HISS run on Pt2ZnSi2 [C2/m] finished: unit cell volume (Z = 2) = 158.2 Å³, volume per atom = 15.82 Å³
MACE-MPA-0 (machine-learned potential) run on CoScTiZn [P4mm, no. 99] finished: unit cell volume (Z = 1) = 62.49 Å³
r²SCAN+rVV10 run on BF₄NO [Pnma, no. 62] finished: unit cell volume (Z = 4) = 317.5 Å³
DFT-r2SCAN run on GaNiSc [C2/m, no. 12] finished: unit cell volume = 188.3 Å³, number of formula units Z = 4